Computed values

crystalline Ni3Re gate electrode on amorphous ZrO2, with 7 interfacial O atoms per nm² by DFT-r2SCAN (remark: a learned potential made the glass) -> separated-electrode WF 6.151 eV, work of separation with slabs frozen at the interface geometry 2.269 J/m^2
tetragonal Sc9HfIn2 (P4/mmm) by DFT-r2SCAN -> stiffness coefficient c11 98.1 GPa, stiffness coefficient c12 47.4 GPa, stiffness coefficient c13 50.2 GPa, stiffness coefficient c33 92.4 GPa, stiffness coefficient c44 57.7 GPa, stiffness coefficient c66 58.2 GPa
triclinic CaLaThB3N6 (P-1) by r²SCAN+rVV10 -> E_form -1.60 eV/atom
rhombohedral Ni2CuAl4 (R-3m) by r²SCAN+rVV10 -> density of states within about 0.2 eV of the Fermi energy 0.452 states/eV per atom
CdCr4Se8 (F-43m) by DFT-r2SCAN -> cadmium electric field gradient (V_zz) 0.00 ×10²¹ V/m², chromium electric field gradient (V_zz) 0.37 ×10²¹ V/m², quadrupole asymmetry parameter for chromium 0.00, modulus of the chromium nuclear quadrupole coupling e²Qq/h 1.33 MHz, frequency of the uppermost Cr NQR line 0.663 MHz
R-3c AlF3(11-20) on F-43m ZnTe(110) by r²SCAN+rVV10 -> ideal work of separation (W_sep) 0.454 J/m^2, shortest film–substrate distance 2.04 Å, interface dipole Δ 1.73 eV
triclinic C16H28CuN4O14 (P-1) by r²SCAN+rVV10 -> E_form -0.61 eV/atom
NbSn3Se8 (P3m1) by DFT (LDA) (remark: doubtful: it includes the strain energy of another functional's geometry) -> E_form -0.42 eV/atom